DFT results

HSE06 hybrid DFT predicts that Ta3Pt4 in I4/mmm, no. 139 has a unit-cell volume of 229.3 Å³ and a number of atoms in the cell of 14.